{"compound": "Rb₂CuHgCl₆", "space_group": "I4/mmm", "method": "r²SCAN+rVV10", "electron effective mass m* [mₑ]": 2.40}
{"compound": "Ba₉Sn₃N₂", "space_group": "P-3m1", "method": "r²SCAN", "rigidity modulus [GPa]": 18.3, "modulus of elasticity [GPa]": 44.3, "Poisson's ratio ν": 0.21, "D_calc [g/cm³]": 5.26, "bulk modulus of elasticity [GPa]": 25.3, "elastic anisotropy (universal index)": 0.07}
{"compound": "RbPbTlBr₆", "space_group": "P312", "system": "(11-20) biaxial strain, ε = +0.75%", "method": "r²SCAN", "relative change in the (11-20) interplanar spacing [%]": -0.880}
{"compound": "Mg2AgGa9", "space_group": "P4/mmm", "method": "r²SCAN", "interband part of Im ε(ω) at a photon energy of 0.5 eV": 163, "interband part of Im ε(ω) at a photon energy of 0.75 eV": 143, "interband part of Im ε(ω) at a photon energy of 1 eV": 123, "interband part of Im ε(ω) at a photon energy of 1.25 eV": 67, "interband part of Im ε(ω) at a photon energy of 1.5 eV": 37, "interband part of Im ε(ω) at a photon energy of 2 eV": 17}
{"compound": "platinum(II) sulfide", "space_group": "P4₂/m", "method": "r²SCAN", "average phonon frequency of the Pt atoms [1/cm]": 128, "average phonon frequency of the S atoms [1/cm]": 359}
{"compound": "baddeleyite-type hafnium oxide", "system": "defect pair of nitrogen at the oxygen position and a copper interstitial defect", "method": "HSE", "remark": "N_O–Cu_i(+5) may not be converged; the host may rearrange around N_O(+3)", "complex binding energy (energy cost of separating the pair) for N_O³⁺ + Cuᵢ²⁺ -> (N_O–Cuᵢ)⁵⁺ [eV]": -1.01}
{"compound": "tungsten dinitride", "space_group": "Fd-3m", "method": "DD-r²SCANH", "calculated electronic band gap [eV]": 1.32}
{"compound": "CuC3N7H4", "space_group": "P-1", "method": "r²SCAN+rVV10", "total magnetic moment per atom [μB/atom]": 0.00}